Computed values

Within EAM (force field), CoFe3 (space group Cmmm) is found to have a volume of the conventional unit cell of 92.37 Å³, a number of formula units Z of 2 and a volume per atom of 11.55 Å³. GdS4SiTl (space group P2_1) was studied in r2SCAN+rVV10, where its volume of the conventional unit cell (14 atoms) equals 341.5 Å³ and its volume per atom equals 24.39 Å³. In2O7Ti2 (space group C2/m) was studied in DFT (r2SCAN), where its volume of the conventional unit cell (Z = 2) equals 301.2 Å³ and its volume per atom equals 13.69 Å³. magnesium monoxide was studied in r2SCANh, where its volume of the conventional unit cell equals 73.68 Å³ and its number of atoms in the cell equals 8.